{"compound": "NaBaSeF", "space_group": "P4/nmm", "method": "r2SCAN", "magnetic moment [μB/formula unit]": 0.00}
{"compound": "AgRhCo", "space_group": "Pmm2", "method": "TM", "remark": "another spin order may be lower", "magnetic moment [μB/formula unit]": 2.68}
{"compound": "InCoF4", "space_group": "P-43m", "method": "HSE06", "remark": "another spin order may be lower", "total magnetic moment [μB/formula unit]": 2.03}
{"compound": "cesium tantalate (CsTaO3)", "space_group": "Pm-3m", "method": "r2SCANh", "net magnetic moment [μB/formula unit]": 0.00}
{"compound": "G-phase Zr6Ni7Al16", "method": "r2SCAN", "total spin moment [μB per formula unit]": 0.00}
{"compound": "Hg2In4SeS7", "space_group": "R3m", "method": "r2SCAN", "magnetic moment [μB/formula unit]": 0.00}
{"compound": "LiCa6LaTi8O24", "space_group": "Pm", "method": "PBE0", "net moment m per formula unit [μ_B]": 0.00}
{"compound": "rock-salt lanthanum monoselenide", "method": "r2SCAN+rVV10", "net moment per formula unit [μB]": 0.00}
{"compound": "Ti3TaO7", "space_group": "C222_1", "method": "r2SCAN", "remark": "another spin order may be lower", "magnetic moment [μB per formula unit]": 2.25}
{"compound": "Ce2CdN2Se2", "space_group": "P4_2/nmc", "method": "r2SCAN", "magnetic moment per formula unit [μB]": 0.00}
{"compound": "nickel molybdate (NiMoO4)", "space_group": "Cmcm", "method": "r2SCAN+U", "total spin moment [μB per formula unit]": 0.00}
{"compound": "YZnFeO6", "space_group": "P312", "method": "r2SCAN", "remark": "doubtful; another spin order may be lower", "magnetic moment per formula unit [μB]": 2.67}
{"compound": "Cs2GaSnBr6", "space_group": "R3m", "method": "r2SCAN+rVV10", "net moment m per formula unit [μ_B]": 0.00}
{"compound": "CsMnInBr4", "space_group": "P2_1/m", "method": "r2SCAN+U+rVV10", "magnetic moment per formula unit [μB]": 0.00}
{"compound": "USn", "space_group": "R-3m", "method": "OFR2", "remark": "another spin order may be lower", "net magnetic moment [μB per formula unit]": 2.19}
{"compound": "Hf2CoNi3Si4", "space_group": "C222", "method": "PBE", "remark": "another spin order may be lower", "total spin moment per formula unit [μB]": 0.93}
{"compound": "Fe3Pd6Al", "space_group": "P2_1/m", "method": "r2SCAN", "total magnetic moment per formula unit [μB]": 11.07}
{"compound": "Ba2ZnCoO4", "space_group": "Pmma", "method": "r2SCAN+U", "net moment per formula unit [μB]": 0.00}
{"compound": "KV2H7", "space_group": "Amm2", "method": "r2SCAN", "total magnetic moment [μB per formula unit]": 0.00}
{"compound": "Ni2MnCl6", "space_group": "Pnnm", "method": "r2SCAN+U+rVV10", "total magnetic moment per formula unit [μB]": 0.00}
{"compound": "Cr2Pd8Si", "space_group": "Immm", "method": "r2SCAN", "net moment [μB/formula unit]": 0.00}
{"compound": "Sr2IrO4", "space_group": "P4/mmm", "method": "r2SCAN", "net magnetic moment [μB per formula unit]": 0.00}
{"compound": "MoPt2Se4Te2", "space_group": "P-3m1", "method": "HSE06", "remark": "another spin order may be lower", "magnetic moment [μB per formula unit]": 2.48}
{"compound": "silicon carbide (SiC)", "space_group": "Pmn2_1", "method": "r2SCAN", "M_tot [μB per formula unit]": 0.00}